Simulation summary

According to r²SCAN+rVV10 with HSE06 band edges, 1L-LaOBr/1L-HgI<sub>2</sub> (remark: this method failed a lab check: barrier for holes) has a valence band offset (HgI<sub>2</sub> relative to LaOBr) of 1.43 eV.

According to r²SCAN+rVV10 with HSE06 band edges, GaSe on HfSSe (remark: this method failed a lab check: barrier for holes) has a valence band offset (HfSSe relative to GaSe) of 0.158 eV.

At the r²SCAN+rVV10 with HSE06 band edges level, 1L-ZrS<sub>3</sub>/1L-WS<sub>2</sub> (remark: this method failed a lab check: barrier for holes) shows a valence band offset (WS<sub>2</sub> relative to ZrS<sub>3</sub>) of 0.734 eV.

According to r²SCAN+rVV10 with HSE06 band edges, 1L-HgI<sub>2</sub>/1L-In2Se3-tet (remark: this method failed a lab check: barrier for holes) has a valence band offset (In<sub>2</sub>Se<sub>3</sub>-tet relative to HgI<sub>2</sub>) of 0.952 eV.

At the r²SCAN+rVV10 with HSE06 band edges level, 1L-WSeTe/1L-PbFI (remark: this method failed a lab check: barrier for holes) shows a valence band offset (PbFI relative to WSeTe) of -2.31 eV.

According to r²SCAN+rVV10 with HSE06 band edges, 1L-BiOBr/1L-WSi<sub>2</sub>N<sub>4</sub> (remark: this method failed a lab check: barrier for holes) has a valence band offset (WSi<sub>2</sub>N<sub>4</sub> relative to BiOBr) of 2.28 eV.

At the r²SCAN+rVV10 with HSE06 band edges level, MoTe2 on MoSSe (remark: this method failed a lab check: barrier for holes) shows a valence band offset (MoSSe relative to MoTe<sub>2</sub>) of -0.506 eV.